[r2SCAN + spin-orbit coupling] W3MoSe6S2 (P3m1) (remark: The undoped crystal's own electrons and holes change the coefficient by 10 μV/K or more up to 10¹⁸ per cm³ at 600 K and up to 10¹⁹ at 900 K, and the second set's often at heavier doping and lower temperature too. Those values, of which some even have their sign reversed, hang on the gap, and on giving electrons and holes the same relaxation time. r2SCAN usually makes a gap too narrow. HSE06 gives these bands a gap of 0.78 eV): undoped conductivity over relaxation time (300 K) = 4.5e-05 ×10¹⁸ per Ω m s, undoped conductivity over relaxation time (600 K) = 0.026 ×10¹⁸ per Ω m s, undoped conductivity over relaxation time (900 K) = 0.25 ×10¹⁸ per Ω m s
[r2SCAN + spin-orbit coupling] ordered Ba0.5Ca0.5As (P-6m2, hexagonal), conduction-band electrons (remark: The undoped crystal's own electrons and holes change the coefficient by 10 μV/K or more up to 10¹⁸ per cm³ at 300 K, up to 10¹⁹ at 600 K and up to 10¹⁹ at 900 K, and the second set's often at heavier doping and lower temperature too. Those values hang on the gap, and on giving electrons and holes the same relaxation time. r2SCAN usually makes a gap too narrow. HSE06 gives these bands a gap of 0.44 eV): Seebeck coefficient at 900 K (doping 1e+18 per cm³) = -131 μV/K, Seebeck coefficient at 900 K (doping 1e+19 per cm³) = -154 μV/K, Seebeck coefficient at 900 K (doping 1e+20 per cm³) = -156 μV/K
[r2SCAN] BaAg2Sn2(101) (I4/mmm, tetragonal): work function = 2.67 eV
[r2SCAN with HSE06 band edges] OsGa3 (P42/mnm), Os vacancy, in the growth that favours it most: formation energy with Fermi level in mid gap = 2.16 eV
[r2SCAN] VCrB4 (Immm, orthorhombic): net magnetic moment = 0.00 μB/atom
[r2SCAN] Fe7Ni3 (C2/m, monoclinic): log moment slope with log volume = 0.46, hydrostatic bulk modulus = 186 GPa
[HSE06] CsNpBr4 (Cmcm, orthorhombic): theoretical least direct gap = 3.78 eV
[r2SCAN+rVV10] Ba2RhCu (P63/mmc, hexagonal): interband ε2 (3 eV) = 7.4, interband ε2 (5 eV) = 2.9
[r2SCAN+U] LaMnF6 (P21/m): volume = 13.5 Å³/atom
[r2SCAN+rVV10] a-Al24.5Si11.1Mg2.7O61.7 (remark: a learned potential made the glass; this method failed its lab check; its conductivities tend to be low): Allen-Feldman thermal conductivity (100 K) = 0.512 W/(m K), Allen-Feldman thermal conductivity (150 K) = 0.780 W/(m K), Allen-Feldman thermal conductivity (200 K) = 0.981 W/(m K), Allen-Feldman thermal conductivity (250 K) = 1.13 W/(m K), Allen-Feldman thermal conductivity (400 K) = 1.38 W/(m K), Allen-Feldman thermal conductivity (500 K) = 1.46 W/(m K)
[r2SCAN] Hf3Ni12Ga (P4/mmm, tetragonal): formation energy = -0.43 eV/atom
[r2SCAN+rVV10] Sr6Bi2ON (Fm-3m): interband ε2 (0.5 eV) = 20, interband ε2 (0.75 eV) = 3.5, interband ε2 (1 eV) = 2.3, interband ε2 (1.25 eV) = 3.8, interband ε2 (1.5 eV) = 2.5, interband ε2 (2 eV) = 0.31
[HSE06@PBE] NaBaZrNbO6 (F-43m, cubic): theoretical band gap = 4.26 eV
[HSE06 + spin-orbit coupling] Cs2KAl3F12 (R-3m, rhombohedral), mobile holes (h⁺) (remark: The holes are so heavy that they may hop rather than move in bands, which the calculation assumes): highest power factor over relaxation time (300 K) = 11 ×10¹⁰ W/(m K² s), highest power factor over relaxation time (600 K) = 10 ×10¹⁰ W/(m K² s), highest power factor over relaxation time (900 K) = 10 ×10¹⁰ W/(m K² s)
[r2SCAN+rVV10 with HSE06 band edges] ordered Cd0.8Zn0.2Se (R3m, rhombohedral), Se vacancy, 3a position with (x, y, z) = (0, 0, 0.45) (remark: further charges may be stable): zero phonon line (electron capture at charge +1) = 0.86 eV, relaxation energy (electron capture at charge +1) = 1.17 eV, mean phonon energy (electron capture at charge +1) = 8 meV, lower bound on the Huang Rhys factor (electron capture at charge +1) = 147.1, classical barrier to nonradiative capture (electron capture at charge +1) = 0.02 eV
[r2SCAN+rVV10] CsCuTeS3 (P213): mean surface energy of the equilibrium shape = 0.27 J/m², share of the equilibrium shape on its main form of face = 96 %, flatness of the equilibrium shape = 1, elongation of the equilibrium shape = 1, sphericity of the equilibrium shape = 0.91, formation energy of a 5 nm particle = -0.444 eV per atom